[r2SCAN] Ni5PdSi3 [Amm2]: unit-cell volume (Z = 2) = 205.3 Å³
[PBE] W5GeSi9 [Fmm2, #42]: unit-cell volume = 831.2 Å³, number of formula units Z = 4
[r2SCAN] NpOBr [P4/nmm, #129]: unit-cell volume = 127.4 Å³, number of formula units Z = 2, volume per atom = 21.23 Å³
[r2SCAN] Rb2OsNbO6 [Fm-3m]: unit-cell volume = 507.6 Å³, number of formula units Z = 4, volume per atom = 12.69 Å³
[r2SCAN+rVV10] K2SnTeO6 [P-31c, #163]: unit-cell volume = 308.2 Å³, number of atoms in the cell = 20
[r2SCAN] Co2RuSn2 [Pmma, #51]: unit-cell volume = 158.2 Å³, number of atoms in the cell = 10
[MACE-MPA-0 (machine-learned potential)] MgMo2Ni2Rh [I4mm, #107]: unit-cell volume (Z = 4) = 333.3 Å³, volume per atom = 13.89 Å³
[AM05] RbSbCl3F [P1]: unit-cell volume (Z = 1) = 192.5 Å³